{"compound": "ZrB", "space_group": "R-3m", "method": "r2SCAN+D4", "total spin moment [μB/formula unit]": 0.00}
{"compound": "NiVF4", "space_group": "I-4m2", "method": "r2SCAN+U", "total spin moment [μB/formula unit]": 0.00}